Calculated properties

At the r2SCAN+rVV10 level, Ga2Sc4O in I4/mmm, #139 shows a cell volume V (Z = 2) of 256.3 Å³.
At the r2SCAN+rVV10 level, Ge2SeS in Pmc2_1, #26 shows a cell volume V of 179.0 Å³ and a number of formula units Z of 2.
According to r2SCAN+SOC, Pd2Rh4Sc2B in I4/mmm, #139 has a cell volume V of 257.6 Å³, a number of formula units Z of 2 and a volume per atom of 14.31 Å³.
At the MACE-MPA-0 (machine-learned potential) level, Mo3V3Ge2 in Pmm2, #25 shows a cell volume V (8 atoms) of 115.2 Å³.
According to PET-OMAD-S (machine-learned potential), 3C-SiC has a cell volume V of 82.77 Å³ and a number of formula units Z of 4.
At the hybrid DFT (HSE06) level, Ga3In3Sb2As2P2 in Cm, #8 shows a cell volume V of 637.3 Å³, a number of atoms in the cell of 24 and a volume per atom of 26.55 Å³.
At the r2SCAN+rVV10 level, Sr2Li3NaS4 in P3m1, #156 shows a cell volume V of 214.0 Å³, a number of formula units Z of 1 and a volume per atom of 21.40 Å³.
At the DFT-LDA level, Os2B3 in P6_3/mmc, #194 shows a cell volume V (10 atoms) of 94.24 Å³.